DFT results

compound, space group, case, method, remark, result
Sc4Mg5Hf, P4/mmm, -, r²SCAN, -, width of the hyperbolic region 0.00 eV; average imaginary part of the interband relative permittivity (800–2500 nm) 24
Zn2SnSiO6, R3, "+3.6% biaxial strain in the (11-20) plane, other dimensions held", rigid-ion Morse (force field), -, strain energy per atom 35.47 meV per atom; mean in-plane stress σ∥ (positive = tensile) 13.95 GPa
LaVS3, Pnma, -, r²SCAN, -, Pugh ratio (K/G) 1.70; longitudinal sound velocity 5.80 km/s; shear sound velocity 3.33 km/s; Debye velocity 3.70 km/s; Debye temperature 406 K; amorphous limit of the lattice thermal conductivity 0.94 W/(m K)
corundum-type V2O3, -, -, r²SCAN, without LO-TO splitting, ω_max(Γ) 570 cm^-1
SrYPt2As2, P63/mmc, -, PBEsol with spin–orbit coupling, -, ⟨v_F²⟩^(1/2) 0.57 ×10⁶ m/s; logarithmic average phonon frequency ω_log 10 meV; coupling-weighted RMS phonon energy 13 meV; EPC constant λ × second moment of the phonon energy ⟨ω²⟩ 76 meV²; phonon energy ħω where cumulative λ(ω) reaches λ/2 9.2 meV; maximum phonon energy 30 meV
BiSc(PO4)2, P-3m1, -, r²SCAN, has imaginary modes, softest phonon mode frequency (negative if unstable) -108 cm^-1; largest phonon frequency in the Brillouin zone 1166 cm^-1; highest long-wavelength LO phonon frequency ωLO 1145 cm^-1
Cs3Ir2H9, P63/mmc, -, r²SCAN, -, calculated Eg (direct) 2.69 eV; calculated band gap with SOC 2.56 eV
ScIr2Ga, P4/mmm, -, r²SCAN, -, absorption cross section per unit volume of a small sphere in water from 400 to 700 nm 12 μm²/μm³; absorption cross section per unit volume of a small sphere in water from 700 to 1350 nm 4.8 μm²/μm³
Ca2Ge3O8, C2/m, electron carriers, HSE06 with spin–orbit coupling, -, Seebeck coefficient at 600 K and a carrier concentration of 1e+18 cm⁻³ -463 μV K⁻¹; Seebeck coefficient at 600 K and a carrier concentration of 1e+19 cm⁻³ -269 μV K⁻¹; Seebeck coefficient at 600 K and a carrier concentration of 1e+20 cm⁻³ -103 μV K⁻¹
bilayer with MoS2 on top of Mo0.75W0.25Se2, -, -, HSE06 with r2SCAN's spin-orbit shift, -, calculated energy gap of the bottom layer 1.78 eV; calculated energy gap of the top layer 2.07 eV
Nb2Fe3Ni, P63/mmc, -, r²SCAN, -, average Bader volume of Nb 14.6 Å^3; average Bader volume of Fe 12.5 Å^3; average Bader volume of Ni 12.9 Å^3
CdPt3O6, Cmmm, -, HSE, -, total magnetic moment per atom 0.00 μB per atom
Tl2S, R3, -, r2SCAN+rVV10 shifted to the HSE06 gap, -, refractive index perpendicular to the c axis at 589 nm 4.28; refractive index along the c axis at 589 nm 4.63
amorphous 86SiO2·14ZnO, -, -, r2SCAN+rVV10, a learned potential made the glass; this method failed its lab check; its conductivities tend to be low, Allen–Feldman thermal conductivity κAF at T = 100 K 0.456 W/(m K); Allen–Feldman thermal conductivity κAF at T = 150 K 0.621 W/(m K); Allen–Feldman thermal conductivity κAF at T = 200 K 0.734 W/(m K); Allen–Feldman thermal conductivity κAF at T = 250 K 0.817 W/(m K); Allen–Feldman thermal conductivity κAF at T = 400 K 0.964 W/(m K); Allen–Feldman thermal conductivity κAF at T = 500 K 1.02 W/(m K)
TaNb2Se2S4, P3m1, -, r2SCAN+rVV10, -, Ta 5d orbital occupancy per atom 3.9; Nb 4d orbital occupancy per atom 4.0; Se 4p orbital occupancy per atom 4.3; normalized first moment of the occupied Se 4p projected density of states about EF -3.08 eV; S 3p orbital occupancy per atom 4.4; normalized first moment of the occupied S 3p projected density of states about EF -3.18 eV
Na3Tl(NO3)4, R32, -, r2SCAN shifted to the HSE06 gap, -, "E_onset (direct absorption, α = 1/μm) 4.83 eV; calculated absorption edge offset above Eg 0.00 eV; E_onset (direct absorption, α = 10/μm) 4.93 eV; optical absorption coefficient for vertical transitions at a wavelength of 589 nm 0.00 per μm; limiting efficiency of a 0.5-micrometre-thick solar cell based on the direct absorption spectrum 0.0 %"
BaHfAu2Ga2, P-6m2, -, r²SCAN, -, Vzz at the Ga nucleus 7.16 ×10²¹ V/m²; ηQ(Ga) 0.00; size of the Ga NMR quadrupolar coupling CQ 29.6 MHz; highest NQR transition frequency for Ga 14.8 MHz
Ba5ZnIn4, P4/mmm, -, r²SCAN, -, NN Ba–Zn separation 3.59 Å; NN Ba–In separation 3.68 Å
Hf5C4O, C2/m, -, r²SCAN, -, NN Hf–C separation 2.24 Å; NN Hf–O separation 2.37 Å
TiNbTe4, P2/m, -, r2SCAN+rVV10, -, incompressibility 33 GPa
LuGaNb2O8, Cm, -, HSE, doubtful: it includes the strain energy of another functional's geometry, mixing energy relative to GaNbO4 and LuNbO4 in the C2/m structure 42.81 meV per atom
MnFeGe, P-3m1, -, r²SCAN, -, ρλ product along the least favorable axis 18.5 ×10⁻¹⁶ Ω m²; transport spin polarization 18 %
Ti3Ta2MoB4, Amm2, -, r²SCAN, -, incompressibility 237 GPa
Sr3AtO6, R-3, -, r²SCAN, -, calculated band gap with SOC 0.00 eV
LaRhTeO6, P-31c, -, r²SCAN, -, Vzz at the Te nucleus 5.19 ×10²¹ V/m²; ηQ(Te) 0.00; Vzz at the O nucleus -10.5 ×10²¹ V/m²; ηQ(O) 0.80; size of the O NMR quadrupolar coupling CQ 6.48 MHz; highest NQR transition frequency for O 1.77 MHz
Ag4Cl2IBr, Aem2, -, GFN1-xTB (tight binding), -, incompressibility 39 GPa
Cs3Nb2I9, P63/mmc, -, r2SCAN+rVV10, -, energy offset ΔE to the next same-spin valence band 0.00 eV
Ce3B2N4, Immm, -, r²SCAN, -, Ce 5d orbital occupancy per atom 1.6; normalized first moment of the occupied Ce 5d projected density of states about EF -3.77 eV; Ce 4f orbital occupancy per atom 1.1; normalized first moment of the occupied Ce 4f projected density of states about EF -0.99 eV; B 2p orbital occupancy per atom 1.6; normalized first moment of the occupied B 2p projected density of states about EF -4.89 eV
Cu4O(PO4)2, Pnma, -, r²SCAN, -, elastic constant C44 25.5 GPa; elastic constant C55 37.7 GPa; elastic constant C66 62.0 GPa
SrLa2O4, Fd-3m, -, r²SCAN, -, formation energy relative to the convex hull 72 meV per atom; cohesive energy (E_coh) 6.41 eV per atom; ρ_calc 5.19 g/cm3
Rb2Pt3S4, Fmmm, temp. 600 K, r2SCAN+rVV10, -, median mean free path (MFP) of heat-conducting phonons 5.2 nm; v_median of heat-carrying phonons 1.5 km/s; median lifetime of heat-carrying phonons 3.5 ps
YZnSn2, P4/nmm, -, HSE, -, mean atomic volume 23.2 Å3/atom